DFT results

Crystal  Symmetry  Theory  Result
Zn4CdS2Te3  Cm, monoclinic  PET-MAD-S 1.6 (machine-learned potential)  unit-cell volume 517.4 Å³; number of atoms in the cell 20
GeSb2S4  I-4m2, tetragonal  DFT-PBEsol  unit-cell volume (Z = 2) 314.1 Å³; volume per atom 22.44 Å³
BaMn3O6  C2/m  DFT-r2SCAN  unit-cell volume (Z = 4) 459.6 Å³; volume per atom 11.49 Å³
Gd3AlO6  Cmc21, orthorhombic  DFT-r2SCAN  unit-cell volume (40 atoms) 545.2 Å³
FeOF (iron oxyfluoride)  Cm, monoclinic  r2SCAN+U  unit-cell volume 266.2 Å³; number of atoms in the cell 24; volume per atom 11.09 Å³
Ta3TeS  Cmcm  rVV10  unit-cell volume 433.8 Å³; number of formula units Z 4
POCl  P4/nmm, tetragonal  r2SCAN+D3(BJ)  unit-cell volume 86.21 Å³; number of formula units Z 2
Ag3Mn3VS8  R-3m  DFT-PBEsol  unit-cell volume (hexagonal axes, 45 atoms) 764.9 Å³
NiMn2(PO4)3  C2, monoclinic  r2SCAN+U  unit-cell volume (72 atoms) 834.5 Å³
Cs2CaZn2Se2S2  C2/m, monoclinic  DFT-r2SCAN  unit-cell volume 508.0 Å³; number of atoms in the cell 18
AgZnAlSe3  P1  DFT-PBEsol  unit-cell volume 141.2 Å³; number of atoms in the cell 6
MgCdTeS  Pm, monoclinic  DFT-PBEsol  unit-cell volume 226.7 Å³; number of formula units Z 2; volume per atom 28.33 Å³
CsCl-type thallium fluoride  Pm-3m, cubic  DFT-PBE  unit-cell volume 40.32 Å³; number of atoms in the cell 2
ordered Mg0.5Zn0.5O  P3m1, trigonal  PBE+D3(BJ)  unit-cell volume (4 atoms) 47.91 Å³; volume per atom 11.98 Å³
LiPd2Sb2  P-6m2  DFT-r2SCAN  unit-cell volume (Z = 1) 91.65 Å³
Sr2SnS3  Immm, orthorhombic  DFT-PBEsol  unit-cell volume 310.7 Å³; number of formula units Z 2
Ge2InTaO6  P4/mmm, tetragonal  MACE-MPA-0 (machine-learned potential)  unit-cell volume (Z = 1) 137.9 Å³; volume per atom 13.79 Å³
Rb3SrCu2Cl9  P-3m1, trigonal  r2SCAN+rVV10  unit-cell volume 391.2 Å³; number of formula units Z 1
V6FeGe  Pm-3, cubic  AM05  unit-cell volume 100.3 Å³; number of atoms in the cell 8; volume per atom 12.54 Å³
SnWO5  I4mm, tetragonal  DFT-PBE  unit-cell volume 266.3 Å³; number of formula units Z 2
GeGa2Te4  I-4m2, tetragonal  PET-MAD-S 1.6 (machine-learned potential)  unit-cell volume 389.4 Å³; number of atoms in the cell 14
KSeAsS  Cc, monoclinic  DFT-PBEsol  unit-cell volume 496.2 Å³; number of atoms in the cell 16
Al5N2As3  R3m, rhombohedral  DFT-PBEsol  unit-cell volume (hexagonal axes) 519.5 Å³; number of formula units Z 3
Sr3P  Pnma  r2SCAN+rVV10  unit-cell volume (Z = 4) 616.2 Å³
CaNi4Cu  F-43m, cubic  DFT-r2SCAN  unit-cell volume 316.8 Å³; number of atoms in the cell 24; volume per atom 13.20 Å³
Hg2Zn3S3Se2  R3m, rhombohedral  Stillinger-Weber (force field)  unit-cell volume (hexagonal axes) 686.3 Å³; number of formula units Z 3
Ag2SnSb2  R-3m, rhombohedral  DFT-PBEsol  unit-cell volume (hexagonal axes, 15 atoms) 355.5 Å³; volume per atom 23.70 Å³
LaAuCu2  Cmcm, orthorhombic  BLYP  unit-cell volume 331.0 Å³; number of atoms in the cell 16
In2AsAlSb4  Pm, monoclinic  TM  unit-cell volume 253.7 Å³; number of formula units Z 1
Pd21Ge8  I41/a, tetragonal  DFT-r2SCAN  unit-cell volume 1739 Å³; number of formula units Z 4
MgZnGeSiP4  I-4  DFT (LDA)  unit-cell volume 317.1 Å³; number of formula units Z 2
Fr2MoOCl5  I4mm  DFT-HSE06  unit-cell volume 598.6 Å³; number of formula units Z 2